First-principles data

## IrO2 (Pa-3), F substituting for O, 1 in 16
r²SCAN results
ΔE<sub>sub</sub>: -0.09 eV

## 3C-aluminum nitride, aluminum-site zirconium, on 1 of 27 sublattice sites
HSE06 results
remark: doubtful: it includes the strain energy of another functional's geometry
ΔE<sub>sub</sub>: 2.63 eV

## Sr<sub>2</sub>Pd<sub>5</sub>P<sub>2</sub> (No. 123), strontium-site calcium (16-fold site), on 1 of 8 sublattice sites
PET-OMat-S (machine-learned potential) results
ΔE<sub>sub</sub>: -0.23 eV

## MgCu<sub>2</sub>SiSe<sub>4</sub> (No. 31), silicon-site lead, on 1 of 4 sublattice sites
r²SCAN results
ΔE<sub>sub</sub>: 1.05 eV

## Cs<sub>2</sub>PdBi<sub>2</sub> (No. 15), cesium-site barium (18-fold site), on 1 of 12 sublattice sites
r²SCAN+SOC results
remark: doubtful: it includes the strain energy of another functional's geometry
ΔE<sub>sub</sub>: -0.19 eV

## YAlGe (No. 139), yttrium-site hafnium, on 1 of 10 sublattice sites
PBEsol results
ΔE<sub>sub</sub>: 0.89 eV

## HfTiP (No. 157), hafnium-site scandium, on 1 of 9 sublattice sites
r²SCAN+rVV10 results
remark: doubtful: it includes the strain energy of another functional's geometry
ΔE<sub>sub</sub>: -0.25 eV

## BaAu<sub>3</sub>Si (No. 107), gold-site platinum (9-fold site), on 1 of 15 sublattice sites
MS1 results
remark: doubtful: it includes the strain energy of another functional's geometry
ΔE<sub>sub</sub>: -0.05 eV